DFT results

Q: What does HSE06 give for Cr2SbAsO6 [R3]?
A: The cell volume V (hexagonal axes) is 465.0 Å³, the number of formula units Z is 3 and the volume per atom is 15.50 Å³.